First-principles data

the monoclinic AcTaO<sub>4</sub>(010) surface [C2/c, no. 15] (against: InP) was studied in r2SCAN meta-GGA, where its surface semilocal IP equals 6.77 eV and its surface electron affinity χ from a semilocal functional equals 1.99 eV. Within r2SCAN meta-GGA, the orthorhombic K<sub>6</sub>TeS<sub>2</sub>(101) surface [Immm, no. 71] is found to have a surface semilocal IP of 3.43 eV and a surface electron affinity χ from a semilocal functional of 0.90 eV. Within r2SCAN+rVV10, the orthorhombic Cd(OH)F(010) surface [Pnma, no. 62] (atoms: as cut, against: Si) is found to have a surface semilocal IP of 7.05 eV and a surface electron affinity χ from a semilocal functional of 4.56 eV.